Simulation summary

Ti6InBi (space group Amm2) was studied in r2SCAN, where its net magnetic moment μ equals 0.00 μB/atom.

Within r²SCAN shifted to the HSE06 gap, KLaO₂ (space group R3̄m, no. 166) is found to have an ordinary index n_o at 589 nm (E ⊥ c) of 1.90 and a c-axis refractive index at 589 nm of 1.80.

Mg₃Pt₂Ge₂ (space group Pbcm, no. 57) was studied in r2SCAN, where its Fermi-level density of states equals 0.22 per eV per atom.

Within r2SCAN, HfTaB₄ (space group P6/mmm, no. 191) is found to have an ω_p of 7.38 eV, a Fermi velocity v_F (rms) of 9.76 ×10⁵ m/s, an electrical resistivity times electron MFP of 8.98 ×10⁻¹⁶ Ω m², a minimum plasma frequency of 7.11 eV, a maximum plasma frequency of 7.51 eV and a ρλ product along the best axis of 8.60 ×10⁻¹⁶ Ω m².

A gallium-on-cadmium antisite (Ga_{Cd}) in CdGa₄As₄S (space group R3m, no. 160) (in the growth limit that most favours this defect) was studied in r²SCAN with HSE06 band edges, where its defect formation enthalpy with the Fermi energy at midgap equals 0.27 eV.

Within r2SCAN, CaMgIn₄ (space group Immm, no. 71) is found to have an imaginary part of the dielectric constant due to interband transitions at 3 eV of 11 and an imaginary part of the dielectric constant due to interband transitions at 5 eV of 3.5.

Within r2SCAN, SrAgPdF₆ (space group P3̄1c, no. 163) is found to have an energy above the convex hull of 98 meV atom⁻¹, a cohesive energy E_c of 3.83 eV atom⁻¹ and a volumetric mass density of 5.13 g/cm³.

Within SevenNet-l3i5 (machine-learned potential), La₃In₃Sc₂O₁₂ (space group R3, no. 146) is found to have a volume of 15.0 Å³ per atom.

Within r2SCAN, InRuO₄ (space group P2/c, no. 13) is found to have a d_NN(Ru–O) of 1.88 Å and a d_NN(In–O) of 2.13 Å.

K₂Ba(CO₃)₂ (space group R3̄m, no. 166) was studied in r²SCAN shifted to the HSE06 gap, where its ordinary index n_o at 589 nm (E ⊥ c) equals 1.62 and its c-axis refractive index at 589 nm equals 1.50.

Within r²SCAN+rVV10, Ag3TaSe4 (space group P-43m) is found to have a ratio of bulk to shear moduli (K/G) of 2.49, a longitudinal wave velocity of 2.49 km/s, a sound velocity v_T (shear mode) of 1.27 km/s, a mean acoustic wave velocity of 1.43 km/s, a Debye characteristic temperature of 138 K and a κ_L,min of 0.30 W/m-K.

PNO₂F₆ (space group C2/m, no. 12) (+2% biaxial strain parallel to (001), zero out-of-plane strain) was studied in r²SCAN+D3(BJ), where its calculated minimum direct energy gap equals 3.905 eV.

ordered Cd₀.₅Hg₀.₅Se₀.₅Te₀.₅ (space group Pm, no. 6) was studied in WC (remark: doubtful: it includes the strain energy of another functional's geometry), where its ΔE_f equals -0.31 eV atom⁻¹.

Within r2SCAN, Pd₇B₄(111̄) (space group C2/c, no. 15) is found to have a surface formation energy of 1.45 J m⁻².

Within r²SCAN+rVV10 with HSE06 band edges, nitrogen substituting for selenium (N_{Se}) in 2H-molybdenum diselenide is found to have a trap level E_t − E_v (-/0) of 0.27 eV and a trap depth E_c − E_t (-/0) of 1.12 eV.

Within r²SCAN+rVV10 shifted to the HSE06 gap, NaGaTeSe (space group Cc) is found to have a long-wavelength refractive index of 2.45, a high-frequency dielectric constant of 6.01, an index of refraction at 589 nm of 2.67, a birefringence Δn at long wavelengths of 0.168, a Δn at 589 nm of 0.188 and an energy at which direct absorption first reaches 1 per micrometre of 2.75 eV.